{"compound": "Sr2PdAg3Sb4", "space_group": "P-4m2", "method": "DFT-HSE06", "E_f [eV/atom]": -0.6}
{"compound": "Ti5Te6 (titanium telluride)", "space_group": "#12", "method": "r²SCAN+rVV10", "E_f [eV/atom]": -0.8}
{"compound": "GaAlS2 (gallium aluminum sulfide)", "space_group": "#187", "method": "rev-vdW-DF2", "E_f [eV/atom]": -0.9}
{"compound": "Ni6SnAs", "space_group": "P4/mmm", "method": "DFT-r2SCAN", "E_f [eV/atom]": -0.1}